First-principles data

r2SCAN run on Bi2TeO6 (space group P2_1/c), at a temperature of 300 K finished: cutoff frequency for 50% of the phonon heat transport = 36 cm-1, cutoff frequency for 90% of the phonon heat transport = 150 cm-1